Calculated properties

Task: estimate the r²SCAN result for hexagonal InNi$_2$Zn$_3$ (P6/mmm, hexagonal).
Answer: mean Bader basin volume (Ni) 13.2 Å³, mean Bader basin volume (Zn) 13.1 Å³ and mean Bader basin volume (In) 19.3 Å³

Task: estimate the r²SCAN result for tetragonal NaO$_2$Pr (I4$_1$/amd, tetragonal).
Answer: mean Bader basin volume (Na) 9.0 Å³, mean Bader basin volume (Pr) 17.9 Å³ and mean Bader basin volume (O) 18.4 Å³

Q: What does r²SCAN give for orthorhombic Cu$_3$Mg$_2$Pd$_3$ (Pmmm, orthorhombic)?
A: The mean Bader basin volume (Mg) is 5.2 Å³, the mean Bader basin volume (Pd) is 19.5 Å³ and the mean Bader basin volume (Cu) is 14.2 Å³.

Task: estimate the r²SCAN+rVV10 result for triclinic C$_{10}$H$_4$ClMnO$_4$S (P$\bar{1}$, triclinic).
Answer: mean Bader basin volume (Mn) 8.3 Å³, mean Bader basin volume (H) 6.1 Å³, mean Bader basin volume (C) 10.1 Å³, mean Bader basin volume (O) 19.5 Å³, mean Bader basin volume (S) 23.2 Å³ and mean Bader basin volume (Cl) 31.4 Å³

Task: estimate the r²SCAN+rVV10 result for orthorhombic GeSe$_4$Th$_5$ (Immm, orthorhombic).
Answer: mean Bader basin volume (Th) 24.2 Å³, mean Bader basin volume (Ge) 30.0 Å³ and mean Bader basin volume (Se) 28.2 Å³

Task: estimate the r²SCAN result for tetragonal IrSi$_3$Th (I4mm, tetragonal).
Answer: mean Bader basin volume (Th) 21.0 Å³, mean Bader basin volume (Ir) 24.3 Å³ and mean Bader basin volume (Si) 14.4 Å³

Task: estimate the r²SCAN result for NiSi2 (Cmce).
Answer: mean Bader basin volume (Ni) 12.3 Å³ and mean Bader basin volume (Si) 12.8 Å³

Q: What does r²SCAN give for hexagonal GeMg$_2$Pt (P6$_3$/mmc, hexagonal)?
A: The mean Bader basin volume (Mg) is 6.3 Å³, the mean Bader basin volume (Pt) is 35.7 Å³ and the mean Bader basin volume (Ge) is 22.1 Å³.

Q: What does r²SCAN+rVV10 give for monoclinic AlNaSTe (Cc, monoclinic)?
A: The mean Bader basin volume (Na) is 10.6 Å³, the mean Bader basin volume (Al) is 6.5 Å³, the mean Bader basin volume (Te) is 52.5 Å³ and the mean Bader basin volume (S) is 38.2 Å³.

Task: estimate the r²SCAN result for tetragonal La$_2$NVZn (P4/mmm, tetragonal).
Answer: mean Bader basin volume (La) 24.0 Å³, mean Bader basin volume (V) 19.0 Å³, mean Bader basin volume (Zn) 27.9 Å³ and mean Bader basin volume (N) 13.7 Å³

Q: What does r²SCAN give for tetragonal CaCoGe$_2$Mn (I$\bar{4}$m2, tetragonal)?
A: The mean Bader basin volume (Ca) is 13.4 Å³, the mean Bader basin volume (Mn) is 13.6 Å³, the mean Bader basin volume (Co) is 15.4 Å³ and the mean Bader basin volume (Ge) is 22.1 Å³.

Task: estimate the r²SCAN+U result for SrFeO3 (C2221).
Answer: mean Bader basin volume (Sr) 15.9 Å³, mean Bader basin volume (Fe) 6.7 Å³ and mean Bader basin volume (O) 12.6 Å³

Q: What does r²SCAN give for tetragonal Pd$_2$TiZn$_3$ (P4mm, tetragonal)?
A: The mean Bader basin volume (Ti) is 10.5 Å³, the mean Bader basin volume (Pd) is 18.4 Å³ and the mean Bader basin volume (Zn) is 13.3 Å³.

Task: estimate the r²SCAN result for BiF3 (Pnma).
Answer: mean Bader basin volume (Bi) 15.7 Å³ and mean Bader basin volume (F) 13.3 Å³

Q: What does r²SCAN give for Cs2PbF4 (I4/mmm)?
A: The mean Bader basin volume (Cs) is 37.7 Å³, the mean Bader basin volume (Pb) is 20.5 Å³ and the mean Bader basin volume (F) is 18.2 Å³.

Q: What does r²SCAN give for cubic CuRhScY (F$\bar{4}$3m, cubic)?
A: The mean Bader basin volume (Y) is 14.7 Å³, the mean Bader basin volume (Sc) is 11.6 Å³, the mean Bader basin volume (Rh) is 27.5 Å³ and the mean Bader basin volume (Cu) is 20.6 Å³.

Task: estimate the r²SCAN result for AgIn (Pmmn).
Answer: mean Bader basin volume (Ag) 20.2 Å³ and mean Bader basin volume (In) 20.9 Å³

Q: What does r²SCAN give for monoclinic EuKO$_3$Pd (C2/m, monoclinic)?
A: The mean Bader basin volume (K) is 18.6 Å³, the mean Bader basin volume (Eu) is 15.4 Å³, the mean Bader basin volume (Pd) is 16.9 Å³ and the mean Bader basin volume (O) is 13.5 Å³.

Q: What does r²SCAN+rVV10 give for triclinic As$_2$F$_{12}$Pd (P$\bar{1}$, triclinic)?
A: The mean Bader basin volume (Pd) is 14.4 Å³, the mean Bader basin volume (As) is 5.1 Å³ and the mean Bader basin volume (F) is 13.2 Å³.

Q: What does r²SCAN give for Cu2NiS3 (Cc)?
A: The mean Bader basin volume (Cu) is 12.6 Å³, the mean Bader basin volume (Ni) is 11.9 Å³ and the mean Bader basin volume (S) is 21.5 Å³.

Q: What does r²SCAN give for tetragonal MgNi$_2$Si$_2$ (I4/mmm, tetragonal)?
A: The mean Bader basin volume (Mg) is 6.0 Å³, the mean Bader basin volume (Ni) is 14.7 Å³ and the mean Bader basin volume (Si) is 16.9 Å³.

Task: estimate the r²SCAN result for trigonal NaLa(SO$_4$)$_2$·H$_2$O (P3$_1$21, trigonal).
Answer: mean Bader basin volume (Na) 9.0 Å³, mean Bader basin volume (La) 17.5 Å³, mean Bader basin volume (H) 2.1 Å³, mean Bader basin volume (S) 3.5 Å³ and mean Bader basin volume (O) 16.1 Å³

Q: What does r²SCAN give for trigonal CeLi$_2$NaSb$_2$ (P$\bar{3}$m1, trigonal)?
A: The mean Bader basin volume (Na) is 9.6 Å³, the mean Bader basin volume (Li) is 4.0 Å³, the mean Bader basin volume (Ce) is 24.2 Å³ and the mean Bader basin volume (Sb) is 52.0 Å³.

Q: What does r²SCAN give for tetragonal P$_2$Pd$_4$Sr (P4$_2$/mnm, tetragonal)?
A: The mean Bader basin volume (Sr) is 16.8 Å³, the mean Bader basin volume (Pd) is 16.8 Å³ and the mean Bader basin volume (P) is 16.7 Å³.

Task: estimate the r²SCAN result for tetragonal Au$_2$NiPt (P4mm, tetragonal).
Answer: mean Bader basin volume (Ni) 10.1 Å³, mean Bader basin volume (Pt) 16.7 Å³ and mean Bader basin volume (Au) 17.2 Å³

Q: What does r²SCAN give for tetragonal Ga$_3$Ho$_5$ (P4/ncc, tetragonal)?
A: The mean Bader basin volume (Ho) is 20.9 Å³ and the mean Bader basin volume (Ga) is 31.7 Å³.

Q: What does r²SCAN give for tetragonal AlHfIr$_2$ (I4/mmm, tetragonal)?
A: The mean Bader basin volume (Ir) is 22.5 Å³, the mean Bader basin volume (Hf) is 11.3 Å³ and the mean Bader basin volume (Al) is 5.9 Å³.

Q: What does r²SCAN give for hexagonal CuNi$_3$ (P$\bar{6}$m2, hexagonal)?
A: The mean Bader basin volume (Ni) is 10.7 Å³ and the mean Bader basin volume (Cu) is 10.8 Å³.

Task: estimate the r²SCAN result for Tl3Mg2PaS6 (C2/m).
Answer: mean Bader basin volume (Tl) 28.7 Å³, mean Bader basin volume (Mg) 6.0 Å³, mean Bader basin volume (Pa) 18.5 Å³ and mean Bader basin volume (S) 29.1 Å³

Task: estimate the r²SCAN result for CaCu2Zn4 (I4/mmm).
Answer: mean Bader basin volume (Ca) 12.7 Å³, mean Bader basin volume (Cu) 14.6 Å³ and mean Bader basin volume (Zn) 16.1 Å³

Q: What does r²SCAN give for sigma-CoV$_2$?
A: The mean Bader basin volume (V) is 11.0 Å³ and the mean Bader basin volume (Co) is 14.2 Å³.

Task: estimate the r²SCAN result for cubic CuSTa$_5$ (F$\bar{4}$3m, cubic).
Answer: mean Bader basin volume (Ta) 16.8 Å³, mean Bader basin volume (Cu) 16.5 Å³ and mean Bader basin volume (S) 17.6 Å³